compound	symmetry	functional	result
GaSiO3	P-31m, #162	r2SCAN	crystal density 4.24 g/cc; signed distance to the hull of all other phases (positive above) 59 meV per atom; cohesive energy per atom 5.67 eV/atom
AlZr6N4	Cmcm, #63	r2SCAN	crystal density 6.61 g/cc; signed distance to the hull of all other phases (positive above) 51 meV per atom; cohesive energy per atom 6.68 eV/atom; density of states at the Fermi energy 0.37 per eV per atom
MnCu	P4/mmm, #123	r2SCAN	crystal density 7.38 g/cc; signed distance to the hull of all other phases (positive above) 64 meV per atom; cohesive energy per atom 3.59 eV/atom; density of states at the Fermi energy 0.40 per eV per atom
Ti5Zn2	C2/m, #12	r2SCAN	crystal density 5.38 g/cc